Simulation summary

With BEEF-vdW, we obtain for SrPtSn3 [Fmm2, no. 42] a unit-cell volume of 553.9 Å³ and a number of formula units Z of 4.
With r2SCAN meta-GGA, we obtain for fluorite-type CuAl2 a unit-cell volume of 188.5 Å³ and a number of atoms in the cell of 12.
With PET-OMat-S+D3(BJ) (machine-learned potential), we obtain for WMo3S5Se3 [Pm, no. 6] a unit-cell volume of 220.2 Å³ and a number of formula units Z of 1.
With vdW-DF3-opt2, we obtain for Pb4(BO3)2(SO4) [P21/c] a unit-cell volume (Z = 4) of 996.2 Å³ and a volume per atom of 14.65 Å³.
Calculations on SrPd6Ga4 [P-6m2, no. 187] with r²SCAN+rVV10 yield a unit-cell volume of 181.3 Å³ and a number of atoms in the cell of 11.
With PET-OMat-S+D3(BJ) (machine-learned potential), we obtain for YScInN3 [Imm2, no. 44] a unit-cell volume (Z = 2) of 153.6 Å³.
Calculations on K2HgSnTe4 [I-42m] with DFT (PBE) yield a unit-cell volume (Z = 2) of 579.0 Å³.
Calculations on LiP [P2_1/c, no. 14] with r2SCAN meta-GGA yield a unit-cell volume of 250.6 Å³ and a number of atoms in the cell of 16.
Calculations on SrSi [Cmcm, no. 63] with r2SCAN meta-GGA yield a unit-cell volume of 221.5 Å³ and a number of formula units Z of 4.
With r²SCAN+D3(BJ)-ATM, we obtain for VGe2 [I4/mmm, no. 139] a unit-cell volume (6 atoms) of 85.82 Å³.
Calculations on InGa5B2P8 [R3m] with r²SCAN+SOC yield a unit-cell volume (hexagonal axes) of 899.5 Å³ and a number of formula units Z of 3.
Calculations on VNbC2 [R-3m, no. 166] with SevenNet-l3i5 (machine-learned potential) yield a unit-cell volume (hexagonal axes) of 123.1 Å³, a number of formula units Z of 3 and a volume per atom of 10.26 Å³.
Calculations on HfTiS4 [P-3m1, no. 164] with DFT-LDA yield a unit-cell volume of 114.1 Å³ and a number of formula units Z of 1.
With PET-OMat-S+D3(BJ) (machine-learned potential), we obtain for ScGa2Al2N5 [Cm, no. 8] a unit-cell volume of 187.6 Å³ and a number of formula units Z of 2.
Calculations on NaIn2I3 [Immm] with BLYP yield a unit-cell volume of 541.2 Å³, a number of atoms in the cell of 12 and a volume per atom of 45.10 Å³.
With r²SCAN+rVV10, we obtain for Ge2Se3 [R-3m, no. 166] a unit-cell volume (hexagonal axes) of 331.9 Å³, a number of formula units Z of 3 and a volume per atom of 22.13 Å³.